DFT results

Compound	Symmetry	System	Functional	Calculated band-gap energy [eV]	measured
Ba2 O6 Pd1 Ti1	Fm3̄m, cubic	-	hybrid DFT (HSE06)	2.09	-
F3 In2	C2/m, monoclinic	+1.5% biaxial strain in the (001) plane	DD-r²SCANH	2.87	-
Al2 Nb1 Ti1	P4/mmm, tetragonal	1 + 1 superlattice	BEEF-vdW	0.00	-
O6 Te2 Ti1	P2₁/c, monoclinic	-	DFT (r2SCAN)	2.99	-
Ru2Ge3	P-4c2	+1.5% biaxial strain in the (001) plane	hybrid DFT (HSE06)	0.65	unstrained Ru2Ge3 (tetragonal (high-temperature), P-4c2): band gap 0.34 eV (high-temperature phase, from resistivity, resistivity vs temperature)
Fe1 N4 Sr1 Zr2	Cmcm, orthorhombic	-	DFT (r2SCAN)	0.00	-
Fe1 Ge1 O1 Te1	P2₁2₁2₁, orthorhombic	-	hybrid DFT (HSE06)	0.18	-
Hf1 S1 Se1	P3m1, trigonal	-	HSE06+D3(BJ)	0.87	-